Computed values

| Compound | Space group | System | Method | S_298.15 [J/(mol K)] | experiment |
|---|---|---|---|---|---|
| hexagonal ZnS | - | under 7.5 GPa | PET-OMAD-S (machine-learned potential) | 56.24 | ZnS (cubic, F-43m) at ambient pressure: standard entropy = 57.7 J/(mol K) (298 K) |
| tetragonal ordered Hf$_{0.75}$Ti$_{0.25}$N | P4/mmm, tetragonal | - | GGA-PBEsol | 41.76 | - |
| zircon-type ScPO4 | I41/amd | - | PET-OMAD-S (machine-learned potential) | 84.84 | - |
| tetragonal GaBP$_{2}$ | P$\bar{4}$m2, tetragonal | - | GGA-PBEsol | 73.64 | - |
| CaSr2Bi2 | P-3m1 | - | PET-OMAD-S (machine-learned potential) | 242.85 | - |
| matlockite-type SrFCl | P4/nmm | - | GGA-PBEsol | 95.79 | - |
| WC-type TaN | - | - | GGA-PBEsol | 33.72 | TaN (phase not stated): standard entropy = 42.677 J/(mol K) (298 K) |
| rhombohedral ordered Ga$_{0.5}$Al$_{0.5}$N | R$\bar{3}$m, rhombohedral | - | PET-OMAD-S (machine-learned potential) | 29.68 | - |